First-principles data

LuNi4In (F-43m, no. 216) by SevenNet-0 (machine-learned potential) -> unit cell volume (24 atoms) 340.6 Å³